Simulation summary

| formula | space group | theory | result |
|---|---|---|---|
| TiMo3 | Fm-3m | rev-vdW-DF2 | cell volume V 248.2 Å³; number of formula units Z 4 |
| Ag3Ge2 | P-3m1 | r2SCAN | unit-cell volume 98.50 Å³; number of formula units Z 1; volume per atom 19.70 Å³ |